First-principles data

## La$_{4}$Ti$_{3}$O$_{12}$ (R$\bar{3}$, no. 148)
r²SCAN+rVV10 results
unit cell volume (hexagonal axes): 695.4 Å³
number of atoms in the cell: 57

## PdSeS (Pca2$_{1}$, no. 29)
revTPSS results
conventional cell volume (Z = 4): 249.9 Å³

## Zr$_{12}$O$_{23}$ (P1, no. 1)
r²SCAN results
volume of the unit cell: 423.1 Å³
number of atoms in the cell: 35

## Cs$_{2}$Hg$_{6}$S$_{7}$ (P4$_{2}$nm, no. 102)
PBE0 results
unit-cell volume: 846.6 Å³
number of atoms in the cell: 30
volume per atom: 28.22 Å³

## Nb$_{5}$CuAl$_{4}$ (P4/mmm, no. 123)
optPBE-vdW results
volume of the conventional unit cell (Z = 1): 165.9 Å³
volume per atom: 16.59 Å³

## ordered Sc$_{0.5}$Al$_{0.5}$N (P3m1, no. 156)
MS0 results
unit-cell volume (8 atoms): 99.86 Å³

## Bi$_{4}$As$_{2}$S$_{3}$ (P$\bar{3}$m1, no. 164)
LDA results
volume of the unit cell: 226.2 Å³
number of atoms in the cell: 9

## Yb (Fm$\bar{3}$m, no. 225)
LDA results
unit cell volume (4 atoms): 135.8 Å³

## Al$_{4}$Sb$_{3}$Bi (Pmm2, no. 25)
PBEsol results
unit cell volume: 239.7 Å³
number of formula units Z: 1

## Pt$_{2}$SnBi (P$\bar{6}$m2, no. 187)
SevenNet-l3i5 (machine-learned potential) results
cell volume (4 atoms): 89.94 Å³

## Ca5V3O13 (P-6)
r²SCAN+rVV10 results
unit cell volume (Z = 2): 579.2 Å³
volume per atom: 13.79 Å³

## Cr2O3 (R-3c)
r²SCAN+U results
volume of the unit cell (hexagonal axes, 30 atoms): 291.3 Å³

## KTlPdCl$_{3}$Br (Pm, no. 6)
vdW-DF-cx results
unit cell volume: 209.1 Å³
number of atoms in the cell: 7

## Ca$_{5}$MgS$_{6}$ (C2/m, no. 12)
PBEsol results
unit-cell volume (24 atoms): 517.0 Å³
volume per atom: 21.54 Å³

## NbO$_{2}$ (C2/m, no. 12)
PBEsol results
unit cell volume: 310.8 Å³
number of formula units Z: 8

## ZrTa$_{3}$Si$_{4}$ (Pmm2, no. 25)
PBEsol results
cell volume V (8 atoms): 129.2 Å³
volume per atom: 16.15 Å³

## Zn$_{2}$GePbAs$_{4}$ (Fmm2, no. 42)
PET-MAD-S 1.6 (machine-learned potential) results
volume of the conventional unit cell (Z = 4): 783.4 Å³

## Mg$_{4}$Zn$_{4}$Se$_{3}$S$_{5}$ (P1, no. 1)
PBEsol results
conventional cell volume: 353.1 Å³
number of formula units Z: 1

## wurtzite GaAs (P6$_{3}$mc, no. 186)
SCAN results
unit cell volume (4 atoms): 91.29 Å³
volume per atom: 22.82 Å³

## Ba$_{2}$Mg (I4/mcm, no. 140)
PBEsol results
volume of the conventional unit cell (Z = 4): 570.1 Å³
volume per atom: 47.51 Å³

## TiTaSi$_{2}$ (Pmc2$_{1}$, no. 26)
PBEsol results
conventional cell volume (8 atoms): 117.8 Å³
volume per atom: 14.73 Å³

## Li$_{24}$CaMn$_{3}$Cl$_{32}$ (I4/mmm, no. 139)
r²SCAN+U results
unit cell volume (120 atoms): 2207 Å³
volume per atom: 18.39 Å³

## tolovkite (IrSbS) (P2$_{1}$3, no. 198)
r²SCAN results
conventional cell volume (12 atoms): 224.0 Å³

## Ta$_{2}$NbMo$_{3}$ (R$\bar{3}$m, no. 166)
PET-MAD-S 1.6 (machine-learned potential) results
conventional cell volume (hexagonal axes): 308.6 Å³
number of formula units Z: 3

## C$_{20}$H$_{12}$CuN$_{2}$O$_{4}$ (P2$_{1}$/c, no. 14)
r²SCAN+rVV10 results
unit-cell volume: 856.4 Å³
number of atoms in the cell: 78

## TaNbSe$_{5}$ (P2/m, no. 10)
PBEsol results
cell volume (Z = 2): 392.0 Å³
volume per atom: 28.00 Å³

## In$_{2}$Al$_{3}$N$_{5}$ (I$\bar{4}$m2, no. 119)
HSE06 results
unit-cell volume: 244.6 Å³
number of formula units Z: 2
volume per atom: 12.23 Å³

## CaY$_{2}$Al$_{3}$Si$_{3}$ (P$\bar{6}$2m, no. 189)
r²SCAN results
unit-cell volume (Z = 2): 373.0 Å³
volume per atom: 20.72 Å³

## La$_{3}$Au$_{9}$Ga$_{2}$ (Immm, no. 71)
r²SCAN results
volume of the conventional unit cell: 604.2 Å³
number of formula units Z: 2
volume per atom: 21.58 Å³

## InSbSeTe2 (C2/m)
rVV10 results
volume of the unit cell (20 atoms): 629.7 Å³

## stannite Cu$_{2}$ZnSnSe$_{4}$
HISS results
unit-cell volume: 369.7 Å³
number of atoms in the cell: 16

## BaOs$_{2}$P$_{2}$ (I4/mmm, no. 139)
PBE results
cell volume V: 203.2 Å³
number of atoms in the cell: 10